| Compound | Symmetry | Method | Result |
|---|---|---|---|
| SbScSe$_{3}$ | Fddd | r2SCAN+rVV10 | unit cell volume 2107 Å³; number of formula units Z 16; volume per atom 26.34 Å³ |
| Ga$_{16}$S$_{31}$Sr$_{8}$ | P1 | DFT-HSE06 | volume of the unit cell (55 atoms) 1323 Å³ |